Simulation summary

compound & symmetry & functional & remark & result \\
\hline
MoTiBa$_{2}$O$_{6}$ & P4/mmm, #123 & CHGNet 0.3.0 (machine-learned potential) & - & unit-cell volume 137.5 Å³; number of formula units Z 1 \\
TiMg$_{2}$SiO$_{6}$ & R3, #146 & GGA-PBE & - & unit-cell volume (hexagonal axes, Z = 3) 297.1 Å³; volume per atom 9.904 Å³ \\
ZrPd2In & Fm-3m & MS-B86bl & - & unit-cell volume 284.7 Å³; number of formula units Z 4 \\
ordered Cd$_{0.75}$Zn$_{0.25}$S$_{0.75}$Se$_{0.25}$ & Pm, #6 & Stillinger-Weber (force field) & - & unit-cell volume (8 atoms) 194.3 Å³ \\
Ir$_{9}$MnV$_{2}$ & P4/mmm, #123 & GGA-PBEsol & not the ground state & unit-cell volume 163.4 Å³; number of atoms in the cell 12 \\
Bi$_{2}$Sb$_{2}$Se$_{3}$Te$_{3}$ & Cm, #8 & PBE+D3(BJ) & - & unit-cell volume 596.7 Å³; number of formula units Z 2 \\
ordered Pb$_{2}$GeS$_{1.5}$Se$_{1.5}$ & C2/m, #12 & MACE-MPA-0 (machine-learned potential) & - & unit-cell volume 639.2 Å³; number of atoms in the cell 24 \\
TiMn$_{3}$Na$_{4}$S$_{8}$ & R-3m, #166 & r²SCAN & - & unit-cell volume (hexagonal axes, Z = 3) 894.2 Å³ \\
InSbP2O8 & C2/m & HSE & - & unit-cell volume (Z = 2) 368.4 Å³ \\
Cu2CdGeSe2S2 & Fmm2 & GGA-PBEsol & - & unit-cell volume 672.7 Å³; number of atoms in the cell 32 \\
Rh$_{6}$Zr$_{4}$Y$_{3}$B$_{8}$ & P6/mmm, #191 & r²SCAN & - & unit-cell volume (21 atoms) 290.8 Å³ \\
KInSTe & Cc & r²SCAN & - & unit-cell volume 550.1 Å³; number of atoms in the cell 16; volume per atom 34.38 Å³ \\
CuMn$_{2}$P$_{2}$O$_{8}$ & P-1, #2 & r2SCAN+U & - & unit-cell volume (13 atoms) 153.7 Å³ \\
ZnCu$_{2}$GeS$_{4}$ & Ama2, #40 & GGA-PBEsol & - & unit-cell volume 591.8 Å³; number of formula units Z 4 \\
Rh$_{4}$TaMg$_{3}$ & Pmmm, #47 & r²SCAN & - & unit-cell volume 121.0 Å³; number of atoms in the cell 8 \\
Ru4GeSi & P-6m2 & GGA-PBEsol & - & unit-cell volume (6 atoms) 80.32 Å³; volume per atom 13.39 Å³ \\